AuMnSb [P4/nmm, No. 129]
functional: LDA
remark: not the ground state
cell volume V: 115.3 Å³
number of formula units Z: 2